First-principles data

tetragonal GeO2 in #141 / PBE / conventional cell volume 133.0 Å³ / number of atoms in the cell 12